Calculated properties

ZnMnGa4Se8 [C2, No. 5], at T = 300 K; r²SCAN+rVV10; frequency below which phonons contribute 50% of κL in 100 nm grains 47 cm⁻¹; frequency below which phonons contribute 90% of κL in 100 nm grains 89 cm⁻¹